* CdMg2O4Zn (I-42m, No. 121), electron carriers: HSE06 + SOC thermopower at 900 K for a doping level of 1e+18 cm⁻³ -484 μV K⁻¹, thermopower at 900 K for a doping level of 1e+19 cm⁻³ -289 μV K⁻¹, thermopower at 900 K for a doping level of 1e+20 cm⁻³ -119 μV K⁻¹
* P-421m AgYTe2(100) on F-43m InP(110): r2SCAN+rVV10 with HSE06 band edges valence band offset ΔEv (positive if lower in InP) 0.48 eV, conduction band offset ΔEc (positive if lower in InP) 0.53 eV